DFT results

Formula; Space group; Functional; Result
GaRhRuMn; No. 216; r2SCAN; "Im ε_inter at ħω = 0.5 eV 37; Im ε_inter at ħω = 0.75 eV 32; Im ε_inter at ħω = 1 eV 39; Im ε_inter at ħω = 1.25 eV 31; Im ε_inter at ħω = 1.5 eV 31; Im ε_inter at ħω = 2 eV 23"
Ca2Pd3As5; Ibam; r2SCAN; "Im ε_inter at ħω = 3 eV 12; Im ε_inter at ħω = 5 eV 7.6"
Y2Ni4InSi3; P-4m2; r2SCAN; "Im ε_inter at ħω = 3 eV 8.9; Im ε_inter at ħω = 5 eV 8.2"
Ga2Pt8Ge; No. 12; r2SCAN; "Im ε_inter at ħω = 3 eV 13; Im ε_inter at ħω = 5 eV 7.7"
CaMgAl3; I-4m2; r2SCAN; "Im ε_inter at ħω = 3 eV 20; Im ε_inter at ħω = 5 eV 3.3"
AlCuPtNi; No. 216; r2SCAN; "Im ε_inter at ħω = 0.5 eV 47; Im ε_inter at ħω = 0.75 eV 20; Im ε_inter at ħω = 1 eV 17; Im ε_inter at ħω = 1.25 eV 18; Im ε_inter at ħω = 1.5 eV 18; Im ε_inter at ħω = 2 eV 13"
SnCdAg2S4; No. 6; r2SCAN+rVV10; "Im ε_inter at ħω = 0.5 eV 2.9; Im ε_inter at ħω = 0.75 eV 2.3; Im ε_inter at ħω = 1 eV 2.0; Im ε_inter at ħω = 1.25 eV 1.6; Im ε_inter at ħω = 1.5 eV 1.5; Im ε_inter at ħω = 2 eV 2.1"
A15 IrCr3; -; r2SCAN; "Im ε_inter at ħω = 3 eV 26; Im ε_inter at ħω = 5 eV 12"
CaCu2Si2; P4/nmm; r2SCAN; "Im ε_inter at ħω = 3 eV 9.8; Im ε_inter at ħω = 5 eV 8.2"
La3Au4Zn7; C2/m; r2SCAN; "Im ε_inter at ħω = 0.5 eV 104; Im ε_inter at ħω = 0.75 eV 68; Im ε_inter at ħω = 1 eV 49; Im ε_inter at ħω = 1.25 eV 33; Im ε_inter at ħω = 1.5 eV 26; Im ε_inter at ħω = 2 eV 19"
Mg2Pd8Sb; Immm; r2SCAN; "Im ε_inter at ħω = 0.5 eV 67; Im ε_inter at ħω = 0.75 eV 49; Im ε_inter at ħω = 1 eV 38; Im ε_inter at ħω = 1.25 eV 32; Im ε_inter at ħω = 1.5 eV 26; Im ε_inter at ħω = 2 eV 16"
Ni3Ca2Sr2C5; No. 12; r2SCAN; "Im ε_inter at ħω = 0.5 eV 6.8; Im ε_inter at ħω = 0.75 eV 13; Im ε_inter at ħω = 1 eV 15; Im ε_inter at ħω = 1.25 eV 13; Im ε_inter at ħω = 1.5 eV 11; Im ε_inter at ħω = 2 eV 7.8"